Simulation summary

Crystal; Symmetry; Method; Result
ordered ScSe0.75S0.25; Cmmm; DFT-r2SCAN; "G 46.8 GPa; modulus of elasticity 120 GPa; Poisson's ratio ν 0.28; density 4.72 g/cc; bulk modulus of elasticity 91.1 GPa; universal anisotropy 1.4"
VCrAl; I4mm; DFT-r2SCAN; "G 103 GPa; modulus of elasticity 241 GPa"
ScTaNb4; P-1; DFT-r2SCAN; "G 33.4 GPa; modulus of elasticity 92.8 GPa; Poisson's ratio ν 0.39; density 8.79 g/cc; bulk modulus of elasticity 141 GPa; universal anisotropy 1.1"
LaNiZn4; P-6m2; DFT-r2SCAN; "G 41.6 GPa; modulus of elasticity 109 GPa; Poisson's ratio ν 0.30; density 7.50 g/cc; bulk modulus of elasticity 92.1 GPa; universal anisotropy 0.17"
BaLa2WO7; P21/c; DFT-r2SCAN; "G 53.5 GPa; modulus of elasticity 137 GPa; Poisson's ratio ν 0.28; density 7.30 g/cc; bulk modulus of elasticity 102 GPa; universal anisotropy 0.30"
ZrBe; Cmcm; DFT-r2SCAN; "G 60.6 GPa; modulus of elasticity 153 GPa; Poisson's ratio ν 0.26; density 5.13 g/cc; bulk modulus of elasticity 108 GPa; universal anisotropy 0.87"
HfTi4N4; I4/m; DFT-r2SCAN; "G 140 GPa; modulus of elasticity 352 GPa"
Ca2YInO; P4/mmm; DFT-r2SCAN; "G 53.8 GPa; modulus of elasticity 127 GPa; Poisson's ratio ν 0.18; density 4.47 g/cc; bulk modulus of elasticity 66.6 GPa; universal anisotropy 0.14"
VCrRuSi; F-43m; DFT-r2SCAN; "G 117 GPa; modulus of elasticity 300 GPa; Poisson's ratio ν 0.29; density 7.72 g/cc; bulk modulus of elasticity 233 GPa; universal anisotropy 0.19"
CaLa2Ga2; P4/mbm; DFT-r2SCAN; "G 23.4 GPa; modulus of elasticity 60.1 GPa; Poisson's ratio ν 0.28; density 5.10 g/cc; bulk modulus of elasticity 46.3 GPa; universal anisotropy 1.2"
RuCuZn; P4/nmm; DFT-r2SCAN; "G 71.4 GPa; modulus of elasticity 188 GPa; Poisson's ratio ν 0.32; density 9.91 g/cc; bulk modulus of elasticity 165 GPa; universal anisotropy 4.3"
ZrRhGe; Pnma; DFT-r2SCAN; "G 86.6 GPa; modulus of elasticity 223 GPa; Poisson's ratio ν 0.29; density 8.84 g/cc; bulk modulus of elasticity 178 GPa; universal anisotropy 0.15"
MgMn6Sn6; P6/mmm; DFT-r2SCAN; "G 43.1 GPa; modulus of elasticity 105 GPa; Poisson's ratio ν 0.22; density 7.14 g/cc; bulk modulus of elasticity 62.0 GPa; universal anisotropy 0.11"
TiMo2B2; P4/mbm; DFT-r2SCAN; "G 204 GPa; modulus of elasticity 493 GPa"
AuBi2Sb2; C2/m; r²SCAN+rVV10; "G 22.1 GPa; modulus of elasticity 58.9 GPa; Poisson's ratio ν 0.33; density 10.2 g/cc; bulk modulus of elasticity 57.9 GPa; universal anisotropy 4.6"
CaZn10In; Pmmm; DFT-r2SCAN; "G 26.0 GPa; modulus of elasticity 69.4 GPa; Poisson's ratio ν 0.33; density 6.59 g/cc; bulk modulus of elasticity 68.9 GPa; universal anisotropy 1.5"
Sc3SbTe2; R-3m; r²SCAN+rVV10; "G 41 GPa; modulus of elasticity 103 GPa"
HfMnSi; P-62m; DFT-r2SCAN; "G 96.2 GPa; modulus of elasticity 235 GPa; Poisson's ratio ν 0.22; density 9.21 g/cc; bulk modulus of elasticity 141 GPa; universal anisotropy 0.38"
Mn3WO6; R3; r²SCAN+U; "G 52.3 GPa; modulus of elasticity 140 GPa; Poisson's ratio ν 0.34; density 6.41 g/cc; bulk modulus of elasticity 142 GPa; universal anisotropy 0.56"
KTlBr2; P4/mmm; r²SCAN+rVV10; "G 7.8 GPa; modulus of elasticity 20.7 GPa; Poisson's ratio ν 0.33; density 4.72 g/cc; bulk modulus of elasticity 19.9 GPa; universal anisotropy 5.7"
Ti3MnB4; Pmmm; DFT-r2SCAN; "G 183 GPa; modulus of elasticity 430 GPa"
D019 Mg3Sn; -; DFT-r2SCAN; "G 14.8 GPa; modulus of elasticity 40.1 GPa; Poisson's ratio ν 0.36; density 3.59 g/cc; bulk modulus of elasticity 47.2 GPa; universal anisotropy 0.70"
BiScSe2; R-3m; r²SCAN+rVV10; "G 18 GPa; modulus of elasticity 49 GPa"
Mg2SnO4; P4122; DFT-r2SCAN; "G 75 GPa; modulus of elasticity 192 GPa"
half-Heusler MnNiAs; -; DFT-r2SCAN; "G 50 GPa; modulus of elasticity 132 GPa"
NbCo3Ga2; P4/mmm; DFT-r2SCAN; "G 82.8 GPa; modulus of elasticity 212 GPa; Poisson's ratio ν 0.28; density 8.93 g/cc; bulk modulus of elasticity 158 GPa; universal anisotropy 1.1"
MnSc2Se4; Fd-3m; DFT-r2SCAN; "G 23.5 GPa; modulus of elasticity 63.0 GPa; Poisson's ratio ν 0.34; density 4.45 g/cc; bulk modulus of elasticity 64.4 GPa; universal anisotropy 0.54"
SrIrGa2; P63/mmc; DFT-r2SCAN; "G 35.0 GPa; modulus of elasticity 91.4 GPa; Poisson's ratio ν 0.30; density 8.01 g/cc; bulk modulus of elasticity 72.8 GPa; universal anisotropy 0.59"
Na2CdBr4; Pbam; r²SCAN+rVV10; "G 11 GPa; modulus of elasticity 28 GPa"
TiFe6Al6; Immm; DFT-r2SCAN; "G 95.8 GPa; modulus of elasticity 233 GPa; Poisson's ratio ν 0.21; density 5.19 g/cc; bulk modulus of elasticity 136 GPa; universal anisotropy 0.77"
SrCaTi2N4; P4mm; DFT-r2SCAN; "G 44.8 GPa; modulus of elasticity 121 GPa; Poisson's ratio ν 0.35; density 4.15 g/cc; bulk modulus of elasticity 136 GPa; universal anisotropy 7.6"
CaNi; P63/mmc; r²SCAN+rVV10; "G 16.3 GPa; modulus of elasticity 42.3 GPa; Poisson's ratio ν 0.30; density 3.37 g/cc; bulk modulus of elasticity 33.1 GPa; universal anisotropy 2.8"